DFT results

Sr2CoO3Cl (P21/m, no. 11); r²SCAN+U; total magnetic moment: 0.00 μB/formula unit